DFT results

Crystal & Space group & Functional & Mean imaginary dielectric constant ε₂ due to interband transitions at wavelengths of 800 to 2500 nm \\
\hline
Ta4NbRu5 & P4/mmm & r2SCAN & 37 \\